Simulation summary

At the DFT-PBEsol level, intermetallic TiCu₂Al in P4mm, No. 99 shows a ΔHf of -0.2 eV/atom.

According to PET-OMat-S (machine-learned potential), CsBe4P3 in P4/mmm has a ΔHf of -0.4 eV/atom.

At the BLYP level, TaTi2 in Fd-3m (remark: doubtful: it includes the strain energy of another functional's geometry) shows a ΔHf of 0.2 eV/atom.

At the PET-OMat-S (machine-learned potential) level, Ag₂MgGeS₄ in P-42m, No. 111 shows a ΔHf of -0.5 eV/atom.

According to r2SCAN+U, BiFeSbO6 in P312 has a ΔHf of -1.5 eV/atom.

At the PET-MAD-S 1.6 (machine-learned potential) level, La2Cl3I3 in P-6 shows a ΔHf of -2.4 eV/atom.

At the DFT-r2SCAN level, In₂Ga₅Sb₇ (indium gallium antimonide) in R3m, No. 160 shows a ΔHf of -0.2 eV/atom.

At the BEEF-vdW level, Lu₆P₃As₂Bi in C2/m, No. 12 (remark: doubtful: it includes the strain energy of another functional's geometry) shows a ΔHf of -1.3 eV/atom.